Calculated properties

monoclinic Ta2W5Mo5 (C2/m, No. 12) / r2SCAN / E above hull 27 meV atom⁻¹ / cohesive energy per atom 7.07 eV atom⁻¹ / total DOS at the Fermi energy 0.42 per eV per atom / band-structure Sommerfeld coefficient γ_band 12.0 mJ/(mol K²) / density ρ 15.16 g/cm³ / spin-orbit-corrected formation energy per atom -0.070 eV atom⁻¹
orthorhombic Cr2FeC (Pnma, No. 62) / r2SCAN / E above hull 131 meV atom⁻¹ / cohesive energy per atom 4.68 eV atom⁻¹ / total DOS at the Fermi energy 0.57 per eV per atom / band-structure Sommerfeld coefficient γ_band 5.40 mJ/(mol K²) / density ρ 7.07 g/cm³
rhombohedral Hg3SbBr (R-3c, No. 167) / r2SCAN+rVV10 / E above hull 109 meV atom⁻¹ / cohesive energy per atom 1.40 eV atom⁻¹ / total DOS at the Fermi energy 0.22 per eV per atom / band-structure Sommerfeld coefficient γ_band 2.55 mJ/(mol K²) / density ρ 8.36 g/cm³ / spin-orbit-corrected formation energy per atom -0.083 eV atom⁻¹
monoclinic Zn2GaAl8 (C2/m, No. 12) / r2SCAN / E above hull 44 meV atom⁻¹ / cohesive energy per atom 3.09 eV atom⁻¹ / total DOS at the Fermi energy 0.35 per eV per atom / band-structure Sommerfeld coefficient γ_band 9.1 mJ/(mol K²) / density ρ 3.98 g/cm³
orthorhombic NdMnB4 (Pbam, No. 55) / r2SCAN / E above hull 36 meV atom⁻¹ / total DOS at the Fermi energy 0.26 per eV per atom / band-structure Sommerfeld coefficient γ_band 3.60 mJ/(mol K²) / density ρ 6.40 g/cm³ / total moment (4f moments not included) 0.00 μB per formula unit
Ag2Zn3Al3 (R32) / r2SCAN / E above hull 46 meV atom⁻¹ / cohesive energy per atom 2.60 eV atom⁻¹ / total DOS at the Fermi energy 0.19 per eV per atom / band-structure Sommerfeld coefficient γ_band 3.52 mJ/(mol K²) / density ρ 6.47 g/cm³
hexagonal BaAlSi (P63/mmc, No. 194) / r2SCAN / E above hull 0.0 meV atom⁻¹ / cohesive energy per atom 3.90 eV atom⁻¹ / total DOS at the Fermi energy 0.46 per eV per atom / band-structure Sommerfeld coefficient γ_band 3.27 mJ/(mol K²) / density ρ 3.82 g/cm³
orthorhombic Ba3Hg10In (Immm, No. 71) / r2SCAN / E above hull 1 meV atom⁻¹ / cohesive energy per atom 1.40 eV atom⁻¹ / total DOS at the Fermi energy 0.45 per eV per atom / band-structure Sommerfeld coefficient γ_band 14.8 mJ/(mol K²) / density ρ 10.45 g/cm³ / spin-orbit-corrected formation energy per atom -0.500 eV atom⁻¹
Ca3MgGa (Pm-3m) / r2SCAN / E above hull 84 meV atom⁻¹ / cohesive energy per atom 2.37 eV atom⁻¹ / total DOS at the Fermi energy 0.64 per eV per atom / band-structure Sommerfeld coefficient γ_band 7.55 mJ/(mol K²) / density ρ 2.36 g/cm³
tetragonal Ta2Ni9Ga (P4/mmm, No. 123) / r2SCAN / E above hull 40 meV atom⁻¹ / cohesive energy per atom 5.35 eV atom⁻¹ / total DOS at the Fermi energy 0.56 per eV per atom / band-structure Sommerfeld coefficient γ_band 15.8 mJ/(mol K²) / density ρ 11.35 g/cm³ / spin-orbit-corrected formation energy per atom -0.307 eV atom⁻¹
cubic Ta2NbRh (Fm-3m, No. 225) / r2SCAN / E above hull 56 meV atom⁻¹ / cohesive energy per atom 7.24 eV atom⁻¹ / total DOS at the Fermi energy 0.49 per eV per atom / band-structure Sommerfeld coefficient γ_band 4.60 mJ/(mol K²) / density ρ 13.92 g/cm³ / spin-orbit-corrected formation energy per atom -0.300 eV atom⁻¹
tetragonal Sc2HfZn (P4/mmm, No. 123) / r2SCAN / E above hull 52 meV atom⁻¹ / cohesive energy per atom 4.14 eV atom⁻¹ / total DOS at the Fermi energy 0.87 per eV per atom / band-structure Sommerfeld coefficient γ_band 8.20 mJ/(mol K²) / density ρ 6.62 g/cm³ / spin-orbit-corrected formation energy per atom -0.173 eV atom⁻¹
monoclinic Cu2AuCl6 (C2/c, No. 15) / r2SCAN+U+rVV10 / E above hull 68 meV atom⁻¹ / total DOS at the Fermi energy 0.61 per eV per atom / band-structure Sommerfeld coefficient γ_band 12.87 mJ/(mol K²) / density ρ 4.35 g/cm³ / spin-orbit-corrected formation energy per atom -0.556 eV atom⁻¹
orthorhombic Sc3TeSe2 (Immm, No. 71) / r2SCAN / E above hull 89 meV atom⁻¹ / cohesive energy per atom 4.83 eV atom⁻¹ / total DOS at the Fermi energy 0.64 per eV per atom / band-structure Sommerfeld coefficient γ_band 9.06 mJ/(mol K²) / density ρ 5.26 g/cm³ / spin-orbit-corrected formation energy per atom -1.592 eV atom⁻¹
cubic LaYNiCu (F-43m, No. 216) / r2SCAN / E above hull 92 meV atom⁻¹ / cohesive energy per atom 4.33 eV atom⁻¹ / total DOS at the Fermi energy 0.77 per eV per atom / band-structure Sommerfeld coefficient γ_band 7.24 mJ/(mol K²) / density ρ 6.73 g/cm³
tetragonal SrMnSi (P4/nmm, No. 129) / r2SCAN+rVV10 / E above hull 0.0 meV atom⁻¹ / cohesive energy per atom 3.88 eV atom⁻¹ / total DOS at the Fermi energy 0.04 per eV per atom / band-structure Sommerfeld coefficient γ_band 0.27 mJ/(mol K²) / density ρ 4.08 g/cm³
orthorhombic Ba4CuZn3 (Pmm2, No. 25) / r2SCAN / E above hull 38 meV atom⁻¹ / cohesive energy per atom 2.18 eV atom⁻¹ / total DOS at the Fermi energy 1.03 per eV per atom / band-structure Sommerfeld coefficient γ_band 19.36 mJ/(mol K²) / density ρ 4.92 g/cm³
monoclinic Ba2CuAgAu6 (C2/m, No. 12) / r2SCAN / E above hull 73 meV atom⁻¹ / cohesive energy per atom 3.59 eV atom⁻¹ / total DOS at the Fermi energy 0.32 per eV per atom / band-structure Sommerfeld coefficient γ_band 7.5 mJ/(mol K²) / density ρ 11.03 g/cm³ / spin-orbit-corrected formation energy per atom -0.449 eV atom⁻¹
BaAg2ZnAl (Imm2) / r2SCAN / E above hull 91 meV atom⁻¹ / cohesive energy per atom 2.76 eV atom⁻¹ / total DOS at the Fermi energy 0.47 per eV per atom / band-structure Sommerfeld coefficient γ_band 5.50 mJ/(mol K²) / density ρ 6.29 g/cm³
Ni3Ga (P63/mmc) / r2SCAN / E above hull 14 meV atom⁻¹ / cohesive energy per atom 4.46 eV atom⁻¹ / total DOS at the Fermi energy 0.69 per eV per atom / band-structure Sommerfeld coefficient γ_band 6.52 mJ/(mol K²) / density ρ 9.20 g/cm³ [experimental value: Ni3Ga (Cu3Au type, Pm-3m): Sommerfeld coefficient = 24 mJ/(mol K²)]
tetragonal ScPt6Cu (P4/mmm, No. 123) / r2SCAN / E above hull 10 meV atom⁻¹ / cohesive energy per atom 5.87 eV atom⁻¹ / total DOS at the Fermi energy 0.95 per eV per atom / band-structure Sommerfeld coefficient γ_band 17.92 mJ/(mol K²) / density ρ 17.58 g/cm³ / spin-orbit-corrected formation energy per atom -0.593 eV atom⁻¹
tetragonal Ti10GaSb5 (I422, No. 97) / r2SCAN / E above hull 0.0 meV atom⁻¹ / cohesive energy per atom 4.49 eV atom⁻¹ / total DOS at the Fermi energy 0.88 per eV per atom / band-structure Sommerfeld coefficient γ_band 33.1 mJ/(mol K²) / density ρ 6.64 g/cm³ / spin-orbit-corrected formation energy per atom -0.589 eV atom⁻¹
hexagonal InTa4S8 (P63/mmc, No. 194) / r2SCAN / E above hull 1 meV atom⁻¹ / cohesive energy per atom 5.61 eV atom⁻¹ / total DOS at the Fermi energy 0.39 per eV per atom / band-structure Sommerfeld coefficient γ_band 11.8 mJ/(mol K²) / density ρ 5.90 g/cm³ / spin-orbit-corrected formation energy per atom -1.156 eV atom⁻¹
rhombohedral Y8Ge3SbTe4 (R-3m, No. 166) / r2SCAN+rVV10 / E above hull 0.0 meV atom⁻¹ / cohesive energy per atom 5.20 eV atom⁻¹ / total DOS at the Fermi energy 0.16 per eV per atom / band-structure Sommerfeld coefficient γ_band 6.1 mJ/(mol K²) / density ρ 5.80 g/cm³ / spin-orbit-corrected formation energy per atom -1.466 eV atom⁻¹